La5ThAl2 (space group Amm2, orthorhombic) / r²SCAN / density: 6.67 g/cm³ / energy above competing phases: 39 meV/atom / cohesive energy: 4.31 eV/atom / states at Fermi level: 1.20 per eV per atom
SbSiTe3 (space group R-3, rhombohedral) / r2SCAN+rVV10 / density: 5.46 g/cm³ / energy above competing phases: -37 meV/atom / cohesive energy: 3.16 eV/atom
UMnAsN (space group P4/nmm, tetragonal) / r2SCAN+rVV10 / density: 9.43 g/cm³ / energy above competing phases: -58 meV/atom / cohesive energy: 5.52 eV/atom / states at Fermi level: 0.47 per eV per atom
rock-salt SmBi / r²SCAN / density: 8.99 g/cm³ / energy above competing phases: -263 meV/atom / states at Fermi level: 0.12 per eV per atom
LiMnS2 (space group C2/m, monoclinic) / r²SCAN / density: 3.23 g/cm³ / cohesive energy: 3.83 eV/atom / states at Fermi level: 0.19 per eV per atom
LiBe2GaS4 (space group I-42m, tetragonal) / r²SCAN / density: 2.76 g/cm³ / energy above competing phases: 46 meV/atom / cohesive energy: 4.14 eV/atom
Sc2Cr3O12 (space group Pbcn, orthorhombic) / r²SCAN / density: 2.64 g/cm³ / energy above competing phases: -97 meV/atom / cohesive energy: 5.51 eV/atom
Hf3TiNi2Si4 (space group Cm, monoclinic) / r²SCAN / density: 8.98 g/cm³ / cohesive energy: 6.05 eV/atom / states at Fermi level: 0.56 per eV per atom
RbNaFe2O4 (space group C2221) / GGA-PBE / density: 3.69 g/cm³ / energy above competing phases: 39 meV/atom / cohesive energy: 4.50 eV/atom
AgAuTe4 (space group P2/c, monoclinic) / r²SCAN / density: 7.66 g/cm³ / energy above competing phases: -26 meV/atom / cohesive energy: 2.65 eV/atom / states at Fermi level: 0.024 per eV per atom; vs measured: density 8.1 g/cm³
Rb2FeCl6 (space group Fm-3m) / r2SCAN+U / density: 3.02 g/cm³ / energy above competing phases: 44 meV/atom / states at Fermi level: 0.51 per eV per atom
MnFe2Cl7 (space group P-1, triclinic) / r2SCAN+rVV10 / density: 3.28 g/cm³ / energy above competing phases: -7 meV/atom / cohesive energy: 3.56 eV/atom
MgBeN (space group R-3m) / r2SCAN+rVV10 / density: 2.71 g/cm³ / energy above competing phases: 122 meV/atom / cohesive energy: 4.43 eV/atom / states at Fermi level: 0.05 per eV per atom
ZrTiIn2 (space group P4/mmm, tetragonal) / r²SCAN / density: 7.45 g/cm³ / cohesive energy: 4.13 eV/atom / states at Fermi level: 0.591 per eV per atom
NaNiFeF7 (space group C2/c, monoclinic) / r2SCAN+U / density: 3.34 g/cm³ / energy above competing phases: 42 meV/atom
Ti2Ta (space group P6/mmm, hexagonal) / GGA-PBEsol / density: 9.05 g/cm³ / states at Fermi level: 1.29 per eV per atom
Cs5GdTe4 (space group I-4, tetragonal) / GGA-PBE / density: 3.85 g/cm³ / energy above competing phases: 45 meV/atom / cohesive energy: 2.84 eV/atom
CsRbPb2F6 (space group Pmc21, orthorhombic) / r2SCAN+rVV10 / density: 6.12 g/cm³ / cohesive energy: 4.03 eV/atom
Mg2Mo3O8 (space group P3m1, trigonal) / r²SCAN / density: 5.35 g/cm³ / cohesive energy: 5.67 eV/atom
NdRu2Ge2 (space group I4/mmm, tetragonal) / GGA-PBE / density: 8.78 g/cm³ / energy above competing phases: -91 meV/atom / states at Fermi level: 0.50 per eV per atom
Na2CdSe2 (space group Ibam, orthorhombic) / r2SCAN+rVV10 / density: 4.10 g/cm³ / cohesive energy: 2.83 eV/atom
triclinic BiTaO4 / r²SCAN / density: 9.23 g/cm³ / energy above competing phases: 9 meV/atom / cohesive energy: 6.02 eV/atom; vs measured: BiTaO4 (phase not stated): density 9.149 g/cm³ (from XRD lattice parameters)
Y4Se3S (space group Pm-3m, cubic) / GGA-PBEsol / density: 5.801 g/cm³ / mean distance to the nearest neighbour: 2.817 Å / lattice constant a: 5.634 Å / mean distance from S to its 6 nearest neighbours: 2.817 Å / mean distance from Se to its 6 nearest neighbours: 2.817 Å
Ca2HgN (space group Cmcm) / r²SCAN / density: 5.73 g/cm³ / energy above competing phases: -29 meV/atom / cohesive energy: 3.18 eV/atom / states at Fermi level: 0.41 per eV per atom
TiRh3 (space group Pm-3m) / GGA-PBEsol / density: 10.79 g/cm³ / mean distance to the nearest neighbour: 2.687 Å / lattice constant a: 3.800 Å / mean distance from the Rh site to its 12 nearest neighbours: 2.687 Å; vs measured: density 10.51 g/cm³, a = 3.821 Å (AuCu3 type)
KLaHg2O4 (space group C2/m, monoclinic) / r²SCAN / density: 6.50 g/cm³ / energy above competing phases: -3 meV/atom / cohesive energy: 3.85 eV/atom
KGaH2 (space group Pnma, orthorhombic) / r²SCAN / density: 2.58 g/cm³ / energy above competing phases: -49 meV/atom / cohesive energy: 2.40 eV/atom
K2HfF6 (space group P-62m) / r²SCAN / density: 5.03 g/cm³ / energy above competing phases: 49 meV/atom / cohesive energy: 5.15 eV/atom; vs measured: K2HfF6 (C2/c): density 4.76 g/cm³
BaIn2Te4 (space group P4/nbm) / r2SCAN+rVV10 / density: 5.56 g/cm³ / energy above competing phases: -56 meV/atom / cohesive energy: 3.46 eV/atom
Mg2MnH7 (space group Pmmn) / r²SCAN / density: 2.54 g/cm³ / energy above competing phases: 7 meV/atom / cohesive energy: 2.51 eV/atom
LiH5TeO6 (space group Pc) / r2SCAN+rVV10 / density: 3.67 g/cm³ / energy above competing phases: 7 meV/atom / cohesive energy: 3.78 eV/atom
OsP2O (space group P21/m) / r²SCAN / density: 7.63 g/cm³ / energy above competing phases: 286 meV/atom / cohesive energy: 5.25 eV/atom